Mg2Ge2PSb3 (space group C2); r2SCAN meta-GGA; average distance from Ge to its 4 nearest neighbors 2.576 angstrom